DFT results

Compound  Space group  Method  Result
TlIO3  R3m  r2SCAN+rVV10  unit cell volume (hexagonal axes, Z = 3) 266.7 Å³; volume per atom 17.78 Å³
Sm4HgS2 (samarium mercury sulfide)  Cmcm  r2SCAN+rVV10  unit cell volume (Z = 4) 735.6 Å³; volume per atom 26.27 Å³